{"compound": "Nb4O5", "space_group": "P42/nmc", "system": "interstitial Fe", "method": "r2SCAN", "remark": "may include the filling of a band", "Fe–host binding energy for a single guest atom [eV]": -3.70}